First-principles data

Hf₂ZrTiSe₈ (P2) by rev-vdW-DF2 => unit cell volume 289.0 Å³, number of formula units Z 1
Cs₂MnBr₆ (Fm3̄m) by HSE06 hybrid DFT => volume of the unit cell 1305 Å³, number of atoms in the cell 36
SnGeSiO₆ (P2) by rigid-ion Morse (force field) => volume of the conventional unit cell 161.9 Å³, number of formula units Z 1
Hf₂SnSiO₈ (Cmm2) by DFT (PBEsol) => cell volume V 266.5 Å³, number of formula units Z 2
ZnHg₄Se₂Te₃ (I4̄m2) by Stillinger-Weber (force field) => unit cell volume (20 atoms) 606.5 Å³
Rh₂SbTe₂ (C2/m) by r2SCAN+rVV10 => conventional cell volume (20 atoms) 437.2 Å³
KFeCrV₂O₈(OH) (P2₁/m) by r2SCAN meta-GGA => conventional cell volume 381.3 Å³, number of formula units Z 2, volume per atom 12.71 Å³
Ag₂Ga₂SeS₃ (C2) by DFT-LDA => cell volume V 339.7 Å³, number of atoms in the cell 16
Fr₂RbSb (P6₃/mmc) by HSE06 hybrid DFT => volume of the conventional unit cell 446.9 Å³, number of formula units Z 2
Na₂MnO₃ (C2/m) by HSE06 hybrid DFT => cell volume V (Z = 4) 246.5 Å³, volume per atom 10.27 Å³
KSrHgSb (F-43m) by r2SCAN meta-GGA => cell volume V 532.0 Å³, number of atoms in the cell 16
RhCoZnAl (F-43m) by DFT (PBEsol) => conventional cell volume (16 atoms) 196.4 Å³
YBiO₄ (C2/c) by r2SCAN+rVV10 => cell volume (Z = 4) 310.8 Å³
HfSn2GeO8 (Cmm2) by MACE-MPA-0 (machine-learned potential) => unit cell volume (24 atoms) 283.8 Å³
Mg5Sc3 (I4/mmm) by rev-vdW-DF2 => cell volume (16 atoms) 360.7 Å³, volume per atom 22.55 Å³
ordered Al₀.₅Ga₀.₅N (P3m1) by AM05 => unit cell volume (8 atoms) 88.08 Å³, volume per atom 11.01 Å³
Cd₂Zn₃S₄Se (I4̄m2) by r2SCAN meta-GGA => conventional cell volume 446.6 Å³, number of formula units Z 2, volume per atom 22.33 Å³
Hf₂Au₄Cd₃ (P3̄m1) by HSE06 hybrid DFT => unit cell volume 173.1 Å³, number of formula units Z 1
Pd₂Si (I4/mmm) by MACE-MPA-0 (machine-learned potential) (remark: doubtful) => cell volume V (6 atoms) 94.18 Å³, volume per atom 15.70 Å³
Sr4ON2 (P4122) by r2SCAN meta-GGA => unit-cell volume 616.6 Å³, number of atoms in the cell 28
NH₆PO₄ (I4̄2d) by r2SCAN meta-GGA => conventional cell volume (48 atoms) 414.7 Å³, volume per atom 8.640 Å³
TlLa₄Se₃ (I4/mmm) by r2SCAN meta-GGA => conventional cell volume 485.6 Å³, number of formula units Z 2, volume per atom 30.35 Å³
Cs₂SiAs₂ (Ibam) by DFT (PBE) => conventional cell volume (Z = 4) 746.0 Å³, volume per atom 37.30 Å³
Pb₂Pt₂SSe₃ (P4mm) by DFT (PBEsol) => unit cell volume 175.4 Å³, number of atoms in the cell 8
Ag₂Co₇Sn₃ (P3m1) by DFT (PBEsol) => unit cell volume (12 atoms) 166.2 Å³
BeHgPb₂As₄ (I4̄2m) by HSE06 hybrid DFT => conventional cell volume (16 atoms) 420.4 Å³, volume per atom 26.28 Å³
Mn2Fe3Al4 (P-3m1) by r2SCAN meta-GGA => volume of the unit cell 117.7 Å³, number of formula units Z 1, volume per atom 13.08 Å³
BaLuO₆I (P312) by HSE06 hybrid DFT => unit cell volume (Z = 1) 149.0 Å³
Mg₂Ge₂PAs₃ (C2) by PBEsol+D3 => cell volume V 381.9 Å³, number of formula units Z 2
MoNi₇ (P6̄m2) by SevenNet-l3i5 (machine-learned potential) => cell volume V 90.26 Å³, number of atoms in the cell 8, volume per atom 11.28 Å³
Ba₅Al₅Sn (P6̄m2) by r2SCAN meta-GGA => unit cell volume (11 atoms) 358.4 Å³
SiGe7 (Pmm2) by DFT-LDA => conventional cell volume 172.1 Å³, number of atoms in the cell 8